r²SCAN run on HfZr2As3 in Immm finished: DOS at the Fermi level (SOC included) = 0.46 per eV per atom
r²SCAN run on Ti₃Te in I4̄, no. 82 finished: DOS at the Fermi level (SOC included) = 0.70 per eV per atom